Computed values

HfSF2 in P4/mmm | WC | conventional cell volume (4 atoms) 82.46 Å³
La3CuSnO7 in P63 | r2SCAN | conventional cell volume 358.6 Å³ | number of formula units Z 2
TiRu3 in Pm-3m | LDA | conventional cell volume (4 atoms) 54.02 Å³
SrFeRhAs2 in C2 | PET-OMat-S (machine-learned potential) | conventional cell volume (Z = 6) 582.1 Å³ | volume per atom 19.40 Å³
Ba4BiSb in Cmcm | PBEsol | conventional cell volume 1063 Å³ | number of atoms in the cell 24
CuScOS in P2221 | r2SCAN | conventional cell volume 278.9 Å³ | number of atoms in the cell 16
CaAg2Se4 in I41/a | TM | conventional cell volume 664.9 Å³ | number of atoms in the cell 28 | volume per atom 23.75 Å³
Sc5Ga2Sb in I4/mcm | r2SCAN | conventional cell volume 687.4 Å³ | number of atoms in the cell 32
SrCa3Sn2O8 in Pm | MACE-MPA-0 (machine-learned potential) | conventional cell volume (14 atoms) 195.5 Å³ | volume per atom 13.97 Å³
Ba3InS4Cl in I4/mcm | HSEsol | conventional cell volume (36 atoms) 980.6 Å³
V4WOs in Cmmm | PET-OMat-S (machine-learned potential) | conventional cell volume 166.6 Å³ | number of atoms in the cell 12 | volume per atom 13.89 Å³
CsSc3O5 in Pmmm | PBEsol | conventional cell volume (Z = 1) 130.0 Å³
LiCaVO4 in Imma | r²SCAN+U | conventional cell volume (28 atoms) 337.7 Å³
Ge4SnSTe4 in R-3m | PBEsol | conventional cell volume (hexagonal axes) 756.4 Å³ | number of formula units Z 3
Mg4SSe2Te in I-42m | SCAN0 | conventional cell volume 423.7 Å³ | number of formula units Z 2 | volume per atom 26.48 Å³
SrCrCl4 in I4/mcm | r²SCAN+U | conventional cell volume 621.8 Å³ | number of formula units Z 4 | volume per atom 25.91 Å³